Simulation summary

With GGA-PBEsol, we obtain for the Co-Fe compound CoFe7 (space group Fm-3m, no. 225) (remark: doubtful) a magnetic moment of 0.4 μB per atom.
Calculations on ScSbS3 (space group Pnma, no. 62) with r2SCAN+D4 yield a magnetic moment of 0.0 μB per atom.
With r²SCAN, we obtain for Ce3Ni2B2N3 (space group I4/mmm, no. 139) a magnetic moment of 0.2 μB per atom.
With r²SCAN, we obtain for Co6Pd3Se8 (space group R-3m) a magnetic moment of 0.0 μB per atom.
Calculations on HfCrNb2C4 (hafnium chromium niobium carbide) (space group C2/m, no. 12) (alternating spin-up and spin-down (001) planes) with r²SCAN yield a magnetic moment of 0.0 μB per atom.
Calculations on Ag(BF4)Cl (space group P4/nmm, no. 129) with r²SCAN yield a magnetic moment of 0.0 μB per atom.
With r2SCAN+SOC, we obtain for RbVS2 (rubidium vanadium sulfide) (space group R-3m, no. 166) a magnetic moment of 0.5 μB per atom.
With HSE, we obtain for HfZrVS6 (space group P3m1) a magnetic moment of 0.1 μB per atom.
With mBEEF, we obtain for the Co-Pt-Ni compound Co4PtNi3 (space group C2/m, no. 12) a magnetic moment of 1.2 μB per atom.
Calculations on the Th-Mg-Zn compound Th3Mg2Zn9 (space group Immm, no. 71) with r²SCAN yield a magnetic moment of 0.0 μB per atom.
Calculations on Sr2LaMn2O7 (strontium lanthanum manganese oxide) (space group I4/mmm, no. 139) with r2SCAN+U yield a magnetic moment of 0.6 μB per atom.
Calculations on manganese hexafluorosilicate (MnSiF6) (space group R-3, no. 148) with r2SCAN+U yield a magnetic moment of 0.0 μB per atom.
With SCAN0, we obtain for chromium monoxide (CrO) (space group P42/mmc, no. 131) a magnetic moment of 0.0 μB per atom.
Calculations on LaMnN3 (lanthanum manganese nitride) (space group Cmcm, no. 63) with r²SCAN yield a magnetic moment of 0.0 μB per atom.
Calculations on Mn7W(PO4)12 (space group P1, no. 1) with r2SCAN+U yield a magnetic moment of 0.1 μB per atom.
With r²SCAN, we obtain for the Zr-Zn compound Zr4Zn (space group I4/mmm, no. 139) a magnetic moment of 0.0 μB per atom.
With r²SCAN, we obtain for Mn3Co2Ge5 (manganese cobalt germanide) (space group P3m1, no. 156) (remark: the magnetic order is undecided) a magnetic moment of 1.1 μB per atom.
With r2SCAN+rVV10, we obtain for Sc3BSe6 (space group C2/m, no. 12) a magnetic moment of 0.0 μB per atom.
Calculations on FeTi(BO3)2 (space group R-3, no. 148) with r2SCAN+U yield a magnetic moment of 0.0 μB per atom.
With r²SCAN, we obtain for K3Na(SeS)(CO3) (space group P3m1, no. 156) a magnetic moment of 0.0 μB per atom.
With r²SCAN, we obtain for TlPuO2(CO3) (space group P63/mmc, no. 194) a magnetic moment of 0.0 μB per atom.
Calculations on the Ti-V-Ga compound Ti4V2Ga3 (space group C2/m, no. 12) with r²SCAN yield a magnetic moment of 0.0 μB per atom.
With vdW-DF-cx, we obtain for D022 VNi3 (space group I4/mmm) a magnetic moment of 0.0 μB per atom.
Calculations on BaSr3Pu2N6 (space group C2/m) with r²SCAN yield a magnetic moment of 0.0 μB per atom.